Computed values

Crystal & Space group & Case & Method & Remark & Result \\
\hline
matlockite-type SrClF & P4/nmm & - & r2SCAN meta-GGA & - & electric field gradient (EFG) V$_{zz}$ at strontium nuclei 0.76 ×10²¹ V/m²; EFG asymmetry parameter η at the Sr site 0.00; absolute value of the nuclear quadrupole coupling constant of strontium 5.62 MHz; highest Sr NQR frequency 0.937 MHz; electric field gradient (EFG) V$_{zz}$ at chlorine nuclei -1.55 ×10²¹ V/m²; EFG asymmetry parameter η at the Cl site 0.00 \\
monoclinic Br$_2$Ni$_5$O$_{12}$Te$_4$ & C2/c & - & r2SCAN+U+rVV10 & - & hole effective mass at 11° from the c* axis 1.4 mₑ; hole effective mass along b 5.3 mₑ; effective hole mass along a direction 11° from the a axis 8.1 mₑ \\
rhombohedral Br$_2$NNaRb$_4$ & R$\bar{3}$m & - & vdW-DF-C09 & doubtful: it includes the strain energy of another functional's geometry & E$_{form}$ -0.83 eV per atom \\
β-O$_3$Te & - & neutral Vac$_\text{Te}$ center, Te-rich growth conditions & r2SCAN meta-GGA & - & defect formation enthalpy ΔH$_f$ 10.49 eV \\
orthorhombic calcium yttrium oxide CaY$_2$O$_4$ & Cmcm & - & r2SCAN meta-GGA & - & theoretical bandgap energy 3.69 eV \\
monoclinic Au$_2$Li$_2$SSe & C2/m & SL with (m, n) = (2, 2) & HSE06 hybrid DFT & - & average distance between Se and its 4 nearest neighbours 2.459 Å; average distance between S and its 4 nearest neighbours 2.390 Å \\
WZr2TiN4 & Pmm2 & - & r2SCAN meta-GGA & - & intrinsic resistivity at 300 K 49.2 μΩ·cm \\
orthorhombic intermetallic Nb$_6$Mo$_5$Al & Immm & - & r2SCAN meta-GGA & - & imaginary part of the dielectric constant due to interband transitions at 0.5 eV 85; imaginary part of the dielectric constant due to interband transitions at 0.75 eV 79; imaginary part of the dielectric constant due to interband transitions at 1 eV 58; imaginary part of the dielectric constant due to interband transitions at 1.25 eV 46; imaginary part of the dielectric constant due to interband transitions at 1.5 eV 44; imaginary part of the dielectric constant due to interband transitions at 2 eV 31 \\